Simulation summary

Nb6InS8 (P3) was studied in HSE06, where its formation enthalpy equals -1.2 eV/atom.
Within r2SCAN, LiCu₂AsS₄ (No. 121) is found to have a formation enthalpy of -0.5 eV/atom.
Within LDA, Ca₂Mg₂AsTe₂Cl (No. 44) is found to have a formation enthalpy of -1.3 eV/atom.
TiZr₂Se₃S₃ (No. 1) was studied in MACE-MPA-0+D3(BJ) (machine-learned potential), where its formation enthalpy equals -1.4 eV/atom.
Within r2SCAN+rVV10, C3H16As2N2O8 (C2/c) is found to have a formation enthalpy of -0.8 eV/atom.
Within revPBE, Tl₂BiP₂S₇ (No. 15) (remark: it relaxed far from the starting structure) is found to have a formation enthalpy of -0.4 eV/atom.
bixbyite Al₂O₃ (No. 206) was studied in HSE06, where its formation enthalpy equals -3.1 eV/atom. When Al2O3 (rhombohedral, R-3c) is measured, the formation enthalpy is -1675.7 kJ/mol (298 K).
Within PBEsol, RbCo₃O₆ (No. 12) is found to have a formation enthalpy of -1.3 eV/atom.
Within r2SCAN+U, the random-alloy phase of CaV₀.₂₅Sc₁.₇₅O₄ (No. 14) is found to have a formation enthalpy of -3.6 eV/atom.
LiGeNO (No. 160) was studied in RPA@r2SCAN, where its formation enthalpy equals -1.3 eV/atom.
Ga₂In₂P₃As (No. 9) was studied in r2SCAN, where its formation enthalpy equals -0.4 eV/atom.
Within r2SCAN, K₅Pt₂H₂S₄O₁₂ICl₄ (No. 8) is found to have a formation enthalpy of -1.4 eV/atom.
Lu2MoCo2 (Immm) was studied in r2SCAN, where its formation enthalpy equals -0.1 eV/atom.
Within HSE06, PtNi₅ (No. 65) is found to have a formation enthalpy of -0.2 eV/atom.
Within r2SCAN+rVV10, ordered Ba₀.₈Sr₀.₂Te (No. 139) is found to have a formation enthalpy of -2.1 eV/atom.
Within r2SCAN+rVV10, ordered PbSe₀.₈Te₀.₂ (No. 12) (remark: doubtful: it includes the strain energy of another functional's geometry) is found to have a formation enthalpy of -0.6 eV/atom.
Within HSE06+D3, OF2 (Pnma) is found to have a formation enthalpy of 0.0 eV/atom.
AlIn₃Ge₂S₂ (No. 5) was studied in MACE-MPA-0 (machine-learned potential), where its formation enthalpy equals -0.3 eV/atom.
Ba4P2O (Cmce) was studied in r2SCAN+rVV10, where its formation enthalpy equals -1.7 eV/atom.
LiLa₃GeS₇ (No. 173) was studied in r2SCAN, where its formation enthalpy equals -1.9 eV/atom.
BiGaO₂S (No. 99) was studied in r2SCAN+D3(BJ), where its formation enthalpy equals -1.4 eV/atom.
YPtSn (No. 62) was studied in r2SCAN, where its formation enthalpy equals -1.2 eV/atom.
Within r2SCAN+rVV10, CsNbCl₆ (No. 15) is found to have a formation enthalpy of -1.9 eV/atom.
AlBS₃ (No. 36) was studied in HSE06+D3, where its formation enthalpy equals -0.8 eV/atom.
CaAg₄In₆ (No. 121) was studied in r2SCAN, where its formation enthalpy equals -0.1 eV/atom.
Ni₆IrZn₅ (No. 71) was studied in r2SCAN, where its formation enthalpy equals -0.2 eV/atom.
Within r2SCAN, Sr2Ag3ZnGa4 (P-4m2) is found to have a formation enthalpy of -0.3 eV/atom.
Within r2SCAN, RhZn₁₅ (No. 187) is found to have a formation enthalpy of -0.1 eV/atom.
Pd₂GaTe (No. 14) was studied in r2SCAN, where its formation enthalpy equals -0.5 eV/atom.
Sr2Ca2Bi2Cu3O10 (I4/mmm) was studied in r2SCAN+U, where its formation enthalpy equals -1.9 eV/atom.
Ba₅In₂O₂ (No. 12) was studied in r2SCAN+rVV10, where its formation enthalpy equals -1.5 eV/atom.
Within PET-OMAD-S (machine-learned potential), Hf2Ti3NbN6 (P-6m2) is found to have a formation enthalpy of -1.8 eV/atom.